DFT results

At the r2SCAN+rVV10 level, I4/mmm Pt2Si(101) on I41/amd GdVO4(110) shows a shortest interatomic distance across the interface of 2.21 Å and an interface dipole of 0.16 eV.

According to r2SCAN+U+rVV10, Br8K2Mn3 (No. 12) has a magnetization M of 0.00 μ_B/atom.

According to HSE06 hybrid DFT, pirquitasite (silver zinc tin sulfide) (No. 82) has a calculated lowest direct bandgap of 1.64 eV, a calculated fundamental gap including spin–orbit effects of 1.63 eV and a calculated lowest direct energy gap with spin–orbit effects of 1.63 eV.

According to DFT-LDA, Pd3Au2Al (Cmmm) has a density of states within about 0.4 eV of the Fermi energy of 0.298 states/eV per atom.

According to derived from r2SCAN, and from the RPA on the lowest face (on RPBE's orbitals, with r2SCAN's relaxation), NaCl-type barium polonide has a Griffith fracture toughness K_Ic from the RPA surface energy of 0.171 MPa √m.

At the r2SCAN meta-GGA level, thorium digermanide(101) (No. 65) shows a surface energy γ of 1.09 J m-2.

According to r2SCAN meta-GGA, Ag6F12Zr(11-20) (No. 148) (terminated by AgF over F) has a directionally averaged tensile surface stress of -0.3 N/m.

According to r2SCAN meta-GGA, CuGeAsTe (C2/m) has a density of 5.72 g/cm³, a decomposition energy ΔE_d (compound minus competing phases) of 46 meV atom⁻¹, a cohesive energy of the solid of 3.28 eV per atom and a D(E_F) of 0.27 per eV per atom.